crystal; space group; case; theory; ε(3+/2+) − Ev [eV]; Ec − ε(3+/2+) [eV]; ε(0/-) − Ev [eV]; Ec − ε(0/-) [eV]
calcium gallate; P2₁/c, #14; Li_{Ca} center, 4e Wyckoff site, (x, y, z) = (0.46, 0.24, 0.15); HSE06; 0.35; 4.53; 1.19; 3.69